tetragonal Ti<sub>5</sub>CrFe<sub>4</sub> (P4/mmm) was studied in DFT-r2SCAN, where its color coordinate L* equals 80, its CIELAB a* equals 1, its b* (CIELAB color) equals -1 and its chroma in the CIE L*a*b* colour space equals 1. cubic VNi<sub>7</sub> (Fm-3m) was studied in DFT-r2SCAN, where its color coordinate L* equals 86, its CIELAB a* equals 2, its b* (CIELAB color) equals 1 and its chroma in the CIE L*a*b* colour space equals 2. Within DFT-r2SCAN, cubic ScNiPdAl (F-43m) is found to have a color coordinate L* of 69, a CIELAB a* of 8, a b* (CIELAB color) of -4 and a chroma in the CIE L*a*b* colour space of 9. tetragonal CrMn<sub>2</sub>Rh (P4/mmm) was studied in DFT-r2SCAN, where its color coordinate L* equals 74, its CIELAB a* equals 1, its b* (CIELAB color) equals -1 and its chroma in the CIE L*a*b* colour space equals 1. orthorhombic SmAuAs<sub>2</sub> (Cmce) was studied in DFT-r2SCAN, where its color coordinate L* equals 77, its CIELAB a* equals -3, its b* (CIELAB color) equals 4 and its chroma in the CIE L*a*b* colour space equals 4. Within DFT-r2SCAN, Hf2Ti3TaN6 (C2/m) is found to have a color coordinate L* of 91, a CIELAB a* of -2, a b* (CIELAB color) of 20 and a chroma in the CIE L*a*b* colour space of 21. Ti4AuAlC2 (P-6m2) was studied in DFT-r2SCAN, where its color coordinate L* equals 74, its CIELAB a* equals -2, its b* (CIELAB color) equals 0.00 and its chroma in the CIE L*a*b* colour space equals 2. CaWB3 (P21/m) was studied in DFT-r2SCAN, where its color coordinate L* equals 75, its CIELAB a* equals 1, its b* (CIELAB color) equals 1 and its chroma in the CIE L*a*b* colour space equals 1. Within DFT-r2SCAN, Hg2ZnO3 (Cmc21) is found to have a color coordinate L* of 50, a CIELAB a* of 1, a b* (CIELAB color) of 1 and a chroma in the CIE L*a*b* colour space of 1. Y3Mg3Pt2Au (P-62m) was studied in DFT-r2SCAN, where its color coordinate L* equals 82, its CIELAB a* equals -7, its b* (CIELAB color) equals 5 and its chroma in the CIE L*a*b* colour space equals 8. orthorhombic Pt<sub>7</sub>Zn<sub>12</sub> (Pbam) was studied in DFT-r2SCAN, where its color coordinate L* equals 79, its CIELAB a* equals 3, its b* (CIELAB color) equals 5 and its chroma in the CIE L*a*b* colour space equals 6. cubic Sc<sub>2</sub>RhZn (Fm-3m) was studied in DFT-r2SCAN, where its color coordinate L* equals 64, its CIELAB a* equals 7, its b* (CIELAB color) equals -5 and its chroma in the CIE L*a*b* colour space equals 8. Within DFT-r2SCAN, monoclinic Ta<sub>8</sub>NbW<sub>2</sub> (C2/m) is found to have a color coordinate L* of 74, a CIELAB a* of 2, a b* (CIELAB color) of 0.00 and a chroma in the CIE L*a*b* colour space of 2. Within r²SCAN+rVV10, monoclinic Sb<sub>3</sub>Te<sub>2</sub>S<sub>8</sub> (C2/m) is found to have a color coordinate L* of 70, a CIELAB a* of 2, a b* (CIELAB color) of -1 and a chroma in the CIE L*a*b* colour space of 2. Within DFT-r2SCAN, orthorhombic Ca<sub>2</sub>Cu<sub>3</sub>Ga<sub>4</sub> (Fmmm) is found to have a color coordinate L* of 85, a CIELAB a* of 3, a b* (CIELAB color) of 3 and a chroma in the CIE L*a*b* colour space of 5. tetragonal Ni<sub>5</sub>SiS<sub>2</sub> (I4/mmm) was studied in r²SCAN+rVV10, where its color coordinate L* equals 82, its CIELAB a* equals 1, its b* (CIELAB color) equals 2 and its chroma in the CIE L*a*b* colour space equals 2. Within DFT-r2SCAN, hexagonal Ni<sub>6</sub>ZnAl (P-6m2) is found to have a color coordinate L* of 85, a CIELAB a* of 0.00, a b* (CIELAB color) of 5 and a chroma in the CIE L*a*b* colour space of 5. monoclinic MgAg<sub>6</sub>In<sub>5</sub> (C2/m) was studied in DFT-r2SCAN, where its color coordinate L* equals 93, its CIELAB a* equals -1, its b* (CIELAB color) equals 1 and its chroma in the CIE L*a*b* colour space equals 1. Within DFT-r2SCAN, cubic PtCuAgIn (F-43m) is found to have a color coordinate L* of 83, a CIELAB a* of 0.00, a b* (CIELAB color) of 18 and a chroma in the CIE L*a*b* colour space of 18. Within DFT-r2SCAN, tetragonal Mn<sub>3</sub>Al<sub>5</sub> (I4/mmm) is found to have a color coordinate L* of 80, a CIELAB a* of -1, a b* (CIELAB color) of 3 and a chroma in the CIE L*a*b* colour space of 3. Within DFT-r2SCAN, tetragonal VMn<sub>2</sub>Co (P4/mmm) is found to have a color coordinate L* of 77, a CIELAB a* of -1, a b* (CIELAB color) of -3 and a chroma in the CIE L*a*b* colour space of 3. Y3Sc4S8 (C2/m) was studied in DFT-r2SCAN, where its color coordinate L* equals 48, its CIELAB a* equals 37, its b* (CIELAB color) equals 26 and its chroma in the CIE L*a*b* colour space equals 45. Within DFT-r2SCAN, tetragonal FePd<sub>2</sub>Zn (P4/mmm) is found to have a color coordinate L* of 78, a CIELAB a* of 3, a b* (CIELAB color) of -2 and a chroma in the CIE L*a*b* colour space of 4. hexagonal Y<sub>3</sub>Au<sub>5</sub> (P-62m) was studied in DFT-r2SCAN, where its color coordinate L* equals 73, its CIELAB a* equals 5, its b* (CIELAB color) equals -5 and its chroma in the CIE L*a*b* colour space equals 7. SrCu4Sb2 (P42/mnm) was studied in DFT-r2SCAN, where its color coordinate L* equals 76, its CIELAB a* equals 2, its b* (CIELAB color) equals 4 and its chroma in the CIE L*a*b* colour space equals 4. Within DFT-r2SCAN, LaRh4Bi (F-43m) is found to have a color coordinate L* of 84, a CIELAB a* of 0.00, a b* (CIELAB color) of 11 and a chroma in the CIE L*a*b* colour space of 11. Within DFT-r2SCAN, Ca2TlN (Cmcm) is found to have a color coordinate L* of 70, a CIELAB a* of 7, a b* (CIELAB color) of 6 and a chroma in the CIE L*a*b* colour space of 9. Within DFT-r2SCAN, orthorhombic Cr<sub>2</sub>C (Pnnm) is found to have a color coordinate L* of 78, a CIELAB a* of 4, a b* (CIELAB color) of 5 and a chroma in the CIE L*a*b* colour space of 6. Within DFT-r2SCAN, tetragonal Sc<sub>5</sub>Ni<sub>4</sub>Rh (P4/mmm) is found to have a color coordinate L* of 66, a CIELAB a* of 9, a b* (CIELAB color) of 1 and a chroma in the CIE L*a*b* colour space of 9. tetragonal BaPdGa<sub>2</sub>Ge (I4mm) was studied in DFT-r2SCAN, where its color coordinate L* equals 79, its CIELAB a* equals 2, its b* (CIELAB color) equals 0.00 and its chroma in the CIE L*a*b* colour space equals 2. Within DFT-r2SCAN, hexagonal Mg<sub>4</sub>RhIrSi<sub>2</sub> (P-6m2) is found to have a color coordinate L* of 77, a CIELAB a* of -2, a b* (CIELAB color) of -3 and a chroma in the CIE L*a*b* colour space of 4. orthorhombic La<sub>3</sub>P<sub>2</sub>Se (Immm) was studied in r²SCAN+rVV10, where its color coordinate L* equals 60, its CIELAB a* equals -1, its b* (CIELAB color) equals 0.00 and its chroma in the CIE L*a*b* colour space equals 1.